Task: estimate the r²SCAN shifted to the HSE06 gap result for rhombohedral FrO₈S₂Tl (R3̄, no. 148).
Answer: long-wavelength index of refraction 1.69, high-frequency dielectric constant ε∞ 2.86, index of refraction n for 589 nm light 1.72, birefringence in the long-wavelength limit 0.023, 589 nm birefringence 0.029 and Abbe value 32

Task: estimate the r²SCAN+U shifted to the HSE06 gap result for triclinic As₂FeO₇Rb (P1̄, no. 2).
Answer: long-wavelength index of refraction 1.77, high-frequency dielectric constant ε∞ 3.12, index of refraction n for 589 nm light 1.80, birefringence in the long-wavelength limit 0.036, 589 nm birefringence 0.040 and Abbe value 28

Task: estimate the r²SCAN+U shifted to the HSE06 gap result for trigonal AlO₆VW (P3̄1c, no. 163).
Answer: long-wavelength index of refraction 2.25, high-frequency dielectric constant ε∞ 5.06, index of refraction n for 589 nm light 2.35, birefringence in the long-wavelength limit 0.061, 589 nm birefringence 0.060 and photon energy hν at the 1 per micron onset of direct absorption 2.80 eV

Task: estimate the r²SCAN+U shifted to the HSE06 gap result for orthorhombic CoCsO₃Yb (Cmcm, no. 63).
Answer: long-wavelength index of refraction 1.80, high-frequency dielectric constant ε∞ 3.26, index of refraction n for 589 nm light 1.84, birefringence in the long-wavelength limit 0.110, 589 nm birefringence 0.128 and Abbe value 31

Q: What does r²SCAN+rVV10 shifted to the HSE06 gap give for K3SnSe3 (P21/c)?
A: The long-wavelength index of refraction is 2.14, the high-frequency dielectric constant ε∞ is 4.56, the index of refraction n for 589 nm light is 2.32, the birefringence in the long-wavelength limit is 0.056, the 589 nm birefringence is 0.052 and the photon energy hν at the 1 per micron onset of direct absorption is 2.59 eV.

Task: estimate the r²SCAN+rVV10 shifted to the HSE06 gap result for monoclinic AgCl₆HRb₂ (P2₁/c, no. 14).
Answer: long-wavelength index of refraction 2.12, high-frequency dielectric constant ε∞ 4.51, index of refraction n for 589 nm light 3.48, birefringence in the long-wavelength limit 0.341, 589 nm birefringence 1.272 and photon energy hν at the 1 per micron onset of direct absorption 1.99 eV

Task: estimate the r²SCAN+rVV10 shifted to the HSE06 gap result for monoclinic C₄H₁₈Ca₂Cl₄O₈ (P2₁/c, no. 14).
Answer: long-wavelength index of refraction 1.59, high-frequency dielectric constant ε∞ 2.52, index of refraction n for 589 nm light 1.60, birefringence in the long-wavelength limit 0.042, 589 nm birefringence 0.043 and Abbe value 62

Task: estimate the r²SCAN shifted to the HSE06 gap result for cubic Ba₂NdO₆Ru (Fm3̄m, no. 225) (remark: 4f levels left out).
Answer: long-wavelength index of refraction 2.24, high-frequency dielectric constant ε∞ 5.03, index of refraction n for 589 nm light 2.38, photon energy hν at the 1 per micron onset of direct absorption 2.98 eV, calculated absorption onset relative to the band gap 0.73 eV and photon energy hν at the 10 per micron onset of direct absorption 3.07 eV

Q: What does r²SCAN shifted to the HSE06 gap give for rhombohedral Ag₆F₈Sr (R3̄, no. 148)?
A: The long-wavelength index of refraction is 1.79, the high-frequency dielectric constant ε∞ is 3.20, the index of refraction n for 589 nm light is 1.84, the birefringence in the long-wavelength limit is 0.003, the 589 nm birefringence is 0.007 and the photon energy hν at the 1 per micron onset of direct absorption is 2.87 eV.

Task: estimate the r²SCAN+rVV10 shifted to the HSE06 gap result for rhombohedral As₁₂Sn₃Sr₁₄ (R3, no. 146).
Answer: long-wavelength index of refraction 3.09, high-frequency dielectric constant ε∞ 9.52, index of refraction n for 589 nm light 3.94, birefringence in the long-wavelength limit 0.098, 589 nm birefringence 0.694 and photon energy hν at the 1 per micron onset of direct absorption 1.53 eV

Task: estimate the r²SCAN+rVV10 shifted to the HSE06 gap result for RbSbS3 (P21).
Answer: long-wavelength index of refraction 2.34, high-frequency dielectric constant ε∞ 5.50, index of refraction n for 589 nm light 2.56, birefringence in the long-wavelength limit 0.214, 589 nm birefringence 0.318 and photon energy hν at the 1 per micron onset of direct absorption 2.68 eV

Q: What does r²SCAN shifted to the HSE06 gap give for tetragonal Ba₆HfS₁₄Zn₆ (I4/mcm, no. 140)?
A: The long-wavelength index of refraction is 2.30, the high-frequency dielectric constant ε∞ is 5.28, the index of refraction n for 589 nm light is 2.41, the birefringence in the long-wavelength limit is 0.059, the 589 nm birefringence is 0.073 and the Abbe value is 15.

Task: estimate the r²SCAN shifted to the HSE06 gap result for tetragonal Am₂K₂O₇Ra (I4/mmm, no. 139).
Answer: long-wavelength index of refraction 2.10, high-frequency dielectric constant ε∞ 4.42, index of refraction n for 589 nm light 2.20, birefringence in the long-wavelength limit 0.060, 589 nm birefringence 0.047 and Abbe value 12

Q: What does r²SCAN+rVV10 shifted to the HSE06 gap give for triclinic Li₂Mg[B₆O₇(OH)₆]₂·2H₂O (P1̄, no. 2)?
A: The long-wavelength index of refraction is 1.52, the high-frequency dielectric constant ε∞ is 2.30, the index of refraction n for 589 nm light is 1.53, the birefringence in the long-wavelength limit is 0.086, the 589 nm birefringence is 0.088 and the Abbe value is 95.

Task: estimate the r²SCAN shifted to the HSE06 gap result for monoclinic aluminum(III) oxide (Al₂O₃) (C2/m, no. 12).
Answer: long-wavelength index of refraction 1.69, high-frequency dielectric constant ε∞ 2.84, index of refraction n for 589 nm light 1.70, birefringence in the long-wavelength limit 0.008, 589 nm birefringence 0.008 and Abbe value 82
When Al2O3 (corundum, R-3c) is measured, the size of the birefringence is 0.008 (single crystal, visible). When Al2O3 (sapphire, R-3c) is measured, the refractive index is 1.76 (visible) and the electronic permittivity is 3.071 (single crystal, extrapolated from visible refractive index, refractive index dispersion).

Q: What does r²SCAN+U shifted to the HSE06 gap give for triclinic NiO₇P₂ (P1̄, no. 2)?
A: The long-wavelength index of refraction is 2.32, the high-frequency dielectric constant ε∞ is 5.37, the index of refraction n for 589 nm light is 2.94, the birefringence in the long-wavelength limit is 0.390, the 589 nm birefringence is 1.067 and the photon energy hν at the 1 per micron onset of direct absorption is 2.14 eV.

Task: estimate the r²SCAN shifted to the HSE06 gap result for Ag3Cd2PuO6 (C2/m).
Answer: long-wavelength index of refraction 2.23, high-frequency dielectric constant ε∞ 4.98, index of refraction n for 589 nm light 2.36, birefringence in the long-wavelength limit 0.014, 589 nm birefringence 0.024 and photon energy hν at the 1 per micron onset of direct absorption 2.69 eV

Task: estimate the r²SCAN shifted to the HSE06 gap result for Cs2TlCa2F7 (I4/mmm).
Answer: long-wavelength index of refraction 1.58, high-frequency dielectric constant ε∞ 2.49, index of refraction n for 589 nm light 1.59, birefringence in the long-wavelength limit 0.001, 589 nm birefringence 0.001 and Abbe value 53

Q: What does r²SCAN+rVV10 shifted to the HSE06 gap give for Na5I4Br (I4/mmm)?
A: The long-wavelength index of refraction is 1.82, the high-frequency dielectric constant ε∞ is 3.31, the index of refraction n for 589 nm light is 1.86, the birefringence in the long-wavelength limit is 0.001, the 589 nm birefringence is 0.002 and the Abbe value is 27.

Task: estimate the r²SCAN shifted to the HSE06 gap result for tetragonal Cu₂HgO₄ (I4₁/amd, no. 141).
Answer: long-wavelength index of refraction 2.55, high-frequency dielectric constant ε∞ 6.49, index of refraction n for 589 nm light 2.87, birefringence in the long-wavelength limit 0.607, 589 nm birefringence 0.746 and photon energy hν at the 1 per micron onset of direct absorption 2.57 eV

Q: What does r²SCAN shifted to the HSE06 gap give for CuF3 (P6322)?
A: The long-wavelength index of refraction is 2.04, the high-frequency dielectric constant ε∞ is 4.16, the index of refraction n for 589 nm light is 2.18, the birefringence in the long-wavelength limit is 0.068, the 589 nm birefringence is 0.089 and the Abbe value is 9.4.

Task: estimate the r²SCAN+rVV10 shifted to the HSE06 gap result for Rb3Pr2HoTe6 (C2/m).
Answer: long-wavelength index of refraction 2.48, high-frequency dielectric constant ε∞ 6.14, index of refraction n for 589 nm light 2.80, birefringence in the long-wavelength limit 0.168, 589 nm birefringence 0.315 and photon energy hν at the 1 per micron onset of direct absorption 2.69 eV

Q: What does r²SCAN shifted to the HSE06 gap give for monoclinic Au₅F₂₁Y₂ (P2/c, no. 13)?
A: The long-wavelength index of refraction is 1.65, the high-frequency dielectric constant ε∞ is 2.73, the index of refraction n for 589 nm light is 1.68, the birefringence in the long-wavelength limit is 0.077, the 589 nm birefringence is 0.084 and the Abbe value is 38.

Q: What does r²SCAN shifted to the HSE06 gap give for trigonal ordered Rb₁.₅K₀.₅MgH₄ (P3̄m1, no. 164)?
A: The long-wavelength index of refraction is 1.60, the high-frequency dielectric constant ε∞ is 2.57, the index of refraction n for 589 nm light is 1.64, the birefringence in the long-wavelength limit is 0.004, the 589 nm birefringence is 0.004 and the Abbe value is 23.